Sr2AlSiO6 (Fm-3m) was studied in r²SCAN, from the Fermi surface, where its direction-averaged plasma frequency equals 2.49 eV. Within r²SCAN, from the Fermi surface, MoRe2Al6 (C222) is found to have a direction-averaged plasma frequency of 2.50 eV.